ordered Ge₁.₅Sn₁.₅N₄ (space group #6)
functional: PBEsol+D3
unit cell volume: 201.3 Å³
number of atoms in the cell: 14

LiLaNBr (space group #160)
functional: PBEsol
volume of the conventional unit cell (hexagonal axes, Z = 3): 250.7 Å³

In₄Au₄BiSb₃ (space group #215)
functional: HSE06
cell volume: 306.3 Å³
number of atoms in the cell: 12

tetragonal BaTiO3 (space group P4mm)
functional: MACE-MPA-0 (machine-learned potential)
cell volume V (Z = 1): 67.18 Å³

TlAlH₄ (space group #140)
functional: PBE
unit cell volume (24 atoms): 290.2 Å³

high-temperature tetragonal NbO(PO₄)
functional: HSE06
unit cell volume: 171.5 Å³
number of atoms in the cell: 14
volume per atom: 12.25 Å³

PtPd₃Co₄ (space group #139)
functional: PET-OMat-S (machine-learned potential)
unit cell volume (Z = 2): 213.4 Å³

Sn₂GeSi₂₁ (space group #8)
functional: PET-OMat-S (machine-learned potential)
conventional cell volume (48 atoms): 1038 Å³